Calculated properties

InAsP (P content 62.5%)/InP grown on In0.5Al0.5As(001)
functional: HSE06 + SOC
band offset CBM(second layer) − CBM(first layer): 0.175 eV
band offset VBM(first layer) − VBM(second layer): 0.257 eV
computed energy gap of the first layer: 0.958 eV
computed energy gap of the second layer: 1.39 eV

In0.875Al0.125As0.1875P0.8125/In0.625Al0.375As0.9375P0.0625 on InP(110)
functional: HSE06 + SOC
band offset CBM(second layer) − CBM(first layer): 0.039 eV
band offset VBM(first layer) − VBM(second layer): -0.228 eV
computed energy gap of the first layer: 1.396 eV
computed energy gap of the second layer: 1.207 eV